## Au3GaBi2 (I4/mmm)
SevenNet-0 (machine-learned potential) results
volume of the conventional unit cell: 296.9 Å³
number of formula units Z: 2
volume per atom: 24.74 Å³

## IrPdAl4 (C2/m)
r2SCAN meta-GGA results
volume of the unit cell (Z = 2): 172.0 Å³

## Y2Co3Ge (R-3m)
r2SCAN meta-GGA results
unit cell volume (hexagonal axes): 278.5 Å³
number of formula units Z: 3

## NbS2Cl2 (C2/m)
DFT-LDA results
volume of the unit cell: 401.0 Å³
number of atoms in the cell: 20
volume per atom: 20.05 Å³